Ni4AlCa [F-43m], with the lattice vectors of CaMgNi4 | HSEsol | lowest optical phonon frequency at Γ (imaginary shown as negative) 116.6 cm^-1
B2NP [Pmn21] | PET-OMAD-S (machine-learned potential) | lowest optical phonon frequency at Γ (imaginary shown as negative) 230.9 cm^-1
Ga2NAs [P3m1], +1.5% equibiaxial strain in (11-20) | SevenNet-0 (machine-learned potential) | lowest optical phonon frequency at Γ (imaginary shown as negative) 42.32 cm^-1
ordered Hg0.5Zn0.5S [Cm] | Stillinger-Weber (force field) | lowest optical phonon frequency at Γ (imaginary shown as negative) 57.71 cm^-1